Simulation summary

When CsBrCl [No. 139] is calculated with r2SCAN+rVV10, the m$_e$* in the ab plane is 9.7 m_e and the effective mass of electrons along the crystallographic c axis is 0.81 m_e.
When a magnesium substitutional on indium in Ga$_2$InN$_3$ [No. 36] is calculated with r2SCAN with HSE06 band edges, the acceptor ionization energy (0/1-) is 0.09 eV and the (0/1-) level's depth below the conduction band minimum is 2.07 eV.
When GaInF$_6$ [No. 148] (gap: HSE06) is calculated with the Bethe-Salpeter equation (on r2SCAN's bands), the BSE-calculated electron–hole binding energy of the lowest-lying spin-singlet exciton is 1.295 eV, the splitting between the lowest singlet and the lowest bright exciton is 155 meV, the energy spacing from the lowest singlet exciton (S$_1$) to the first nondark one is 155 meV, the total oscillator strength f$_{tot}$ of the first bright exciton is 1.41 per nm³, the oscillator strength of the first bright exciton along its strongest polarization direction is 2.1 per nm³ and the ΔE$_{ST}$ is 270.3 meV.
When MgSr$_8$Ba$_2$ [No. 12] is calculated with r2SCAN meta-GGA, the elastic stiffness C44 is 7.0 GPa, the elastic stiffness C55 is 4.5 GPa, the elastic stiffness C66 is 7.4 GPa, the elastic stiffness C15 is -1.6 GPa, the elastic stiffness C25 is 3.5 GPa and the elastic stiffness C35 is -0.3 GPa.
When the (151) surface of Be$_2$CuP$_2$N$_5$ [No. 20] is calculated with r2SCAN meta-GGA (remark: may be polar), the γ$_{surf}$ is 1.88 J m⁻².
When Sc3Au2Zn4 [C2/m] is calculated with DFT (PBEsol), the average DOS within approximately ±0.2 eV of the Fermi level is 0.596 states/eV per atom.
When BaZnIn2Sn [I4mm] is calculated with r2SCAN meta-GGA, the rigidity modulus is 25.7 GPa, the E is 64.6 GPa, the Poisson's ratio is 0.26, the mass density is 6.58 g cm⁻³, the bulk modulus −V(∂P/∂V) is 43.9 GPa and the Ranganathan–Ostoja-Starzewski anisotropy index is 0.09.
When Ga$_2$NiYb [No. 63] is calculated with r2SCAN meta-GGA, the magnitude of the Ga quadrupole coupling constant is 27.5 MHz and the highest ν$_{NQR}$(Ga) is 13.8 MHz.
We ran r2SCAN meta-GGA on defect chalcopyrite Ga$_2$ZnSe$_4$ and found that its magnetic moment is 0.00 μ_B/atom.
When Mo$_4$AlS$_8$ [No. 216] is calculated with HSE06 hybrid DFT, the theoretical band gap is 1.00 eV.
When GaIn$_7$ [No. 225] is calculated with r2SCAN meta-GGA, the Fermi-level density of states is 0.49 per eV per atom.
When BiAgRb$_2$Br$_6$ [No. 225] (-1% strain applied along the [111] axis) is calculated with DFT (PBEsol), the E(ε) − E(0) is 0.201 meV atom⁻¹ and the uniaxial stress (tension positive) is -0.166 GPa.
When AuPd$_5$Si [No. 123] is calculated with r2SCAN meta-GGA, the imaginary part of the dielectric constant due to interband transitions at 0.5 eV is 42, the imaginary part of the dielectric constant due to interband transitions at 0.75 eV is 31, the imaginary part of the dielectric constant due to interband transitions at 1 eV is 30, the imaginary part of the dielectric constant due to interband transitions at 1.25 eV is 26, the imaginary part of the dielectric constant due to interband transitions at 1.5 eV is 24 and the imaginary part of the dielectric constant due to interband transitions at 2 eV is 16.
We ran AM05 on HfPt3B [Pm-3m] and found that its average DOS within approximately ±0.2 eV of the Fermi level is 0.765 states/eV per atom.
When a cobalt disilicide (111) contact to single-layer arsenene is calculated with r2SCAN+rVV10 with HSE06 band edges (remark: this method failed a lab check: a barrier's change between two contacts, against spectra), the E$_c$ − E$_F$ at the interface is 0.823 eV and the E$_F$ − E$_v$ at the interface is 1.28 eV.
When FeS$_2$O$_6$ [No. 2] is calculated with r2SCAN+U, the E$_{form}$ is -1.44 eV/atom.